Simulation summary

Mg4SnTeSe4 (space group Cm) by r2SCAN => cell volume V (20 atoms) 584.5 Å³
intermetallic Mg3Zr4 (space group I4/mmm) by r2SCAN => cell volume V (Z = 2) 323.7 Å³
intermetallic Cu3Zn (space group Imm2) by r2SCAN => cell volume V 95.28 Å³, number of atoms in the cell 8
LaIr2SiAs (space group P4/nmm) by r2SCAN => cell volume V (10 atoms) 180.8 Å³, volume per atom 18.08 Å³
beryllium magnesium cadmium telluride (BeMgCd2Te4) (space group Cm) by r2SCAN-L => cell volume V 502.5 Å³, number of formula units Z 2
In2SbAs (space group P-4m2) by PBE => cell volume V 130.7 Å³, number of formula units Z 1
Cs4ClBr3 (space group Pm-3m) by r2SCAN => cell volume V 380.8 Å³, number of formula units Z 1
rubidium lead lutetium telluride (RbPbLu4Te4) (space group R-3m) by r2SCAN => cell volume V (hexagonal axes, Z = 3) 947.4 Å³
Ca4Ni4Si3Ge (space group R3) by PBEsol => cell volume V (hexagonal axes) 678.9 Å³, number of formula units Z 3, volume per atom 18.86 Å³
Na4AlInI6 (space group C2/m) by r2SCAN => cell volume V 865.4 Å³, number of formula units Z 2
ordered Zr3Se1.5S0.5 (space group Amm2) by r2SCAN+rVV10 => cell volume V 421.0 Å³, number of atoms in the cell 20
Sr2Ga2Al2TeS7 (space group Cm) by PBEsol => cell volume V (28 atoms) 669.8 Å³
intermetallic Ca3MgZn3 (space group Imm2) by PBEsol => cell volume V 351.0 Å³, number of formula units Z 2
In (space group I-43d) by r2SCAN => cell volume V (12 atoms) 318.4 Å³, volume per atom 26.53 Å³
magnesium iridium silicide (Mg2IrSi2) (space group P4/mbm) by r2SCAN => cell volume V (Z = 2) 160.8 Å³
zinc cadmium telluride (Zn5CdTe6) (space group P31m) by PBEsol => cell volume V (Z = 1) 346.3 Å³, volume per atom 28.86 Å³
LiBaAs (space group P63/mmc) by HSE06 => cell volume V (6 atoms) 163.0 Å³
titanium nickel silicide (Ti2Ni3Si4) (space group P-3m1) by MACE-MPA-0 (machine-learned potential) => cell volume V 128.8 Å³, number of atoms in the cell 9, volume per atom 14.31 Å³
hafnium tin oxide (Hf3SnO8) (space group P-1) by r2SCAN => cell volume V (24 atoms) 279.6 Å³
ruthenium iridium oxide (RuIrO4) (space group Cmmm) by r2SCAN => cell volume V 126.2 Å³, number of atoms in the cell 12
intermetallic Ta3Ru4Zn (space group R-3m) by PET-OMat-S (machine-learned potential) => cell volume V (hexagonal axes) 369.7 Å³, number of atoms in the cell 24, volume per atom 15.41 Å³
Cu2MgGeSe4 (space group I-42m) by r2SCAN => cell volume V (16 atoms) 361.4 Å³
rubidium thallium lead fluoride (Rb2TlPb3F9) (space group Amm2) by r2SCAN => cell volume V 659.4 Å³, number of atoms in the cell 30, volume per atom 21.98 Å³
Si2SSe3 (space group Cm) by LDA => cell volume V 306.3 Å³, number of atoms in the cell 12